Calculated properties

r²SCAN gives Ti2CuAu (space group P4/mmm) a bandwidth of spin-wave excitations of 503 meV.
r2SCAN+rVV10 gives the orthorhombic YAlO3(100)/orthorhombic GdAlO3(100) interface a work of separation of 3.96 J m-2, a shortest nearest-neighbor distance across the interface of 1.90 angstrom and an interface dipole of -0.11 eV.